Calculated properties

LDA run on Sn2SrBaO4 (Pmm2) finished: conventional cell volume = 167.9 Å³, number of atoms in the cell = 8
r2SCAN+U run on SnMn2CdO6 (R3) finished: conventional cell volume (hexagonal axes) = 345.9 Å³, number of atoms in the cell = 30, volume per atom = 11.53 Å³